Calculated properties

r²SCAN predicts that NiPdAs (P6̄2m, hexagonal) has a heat of formation of -0.31 eV per atom.

r2SCAN+rVV10 gives CaHfO2(OH)2 (Pnc2) (no spin) a heat of formation of -2.69 eV per atom.

TPSS gives MgTiSe₃ (R3̄, rhombohedral) (remark: doubtful: it includes the strain energy of another functional's geometry) a heat of formation of -1.16 eV per atom.

r2SCAN+rVV10 predicts that Cs₂HgPdCl₆ (I4/mmm, tetragonal) has a heat of formation of -1.48 eV per atom.

GGA-PBEsol predicts that Al₄P₂AsSb (I4̄, tetragonal) has a heat of formation of -0.39 eV per atom.

GGA-PBEsol gives BaPb2As2 (P-3m1) a heat of formation of -0.42 eV per atom.

r²SCAN predicts that ordered InP₀.₅Sb₀.₅ (R3̄m, rhombohedral) has a heat of formation of -0.06 eV per atom.

r²SCAN predicts that Ti4RuSi3 (I4/mcm) has a heat of formation of -0.86 eV per atom.

GGA-PBEsol predicts that K3NaTe2O6 (P-3) has a heat of formation of -1.54 eV per atom.

r²SCAN predicts that RbInS2 (I4/mcm) has a heat of formation of -1.14 eV per atom.

r²SCAN gives YBiCu₂S₄ (P3m1, trigonal) a heat of formation of -0.96 eV per atom.

r2SCAN+U gives LiCr₂O₄ (C2/c, monoclinic) a heat of formation of -2.25 eV per atom.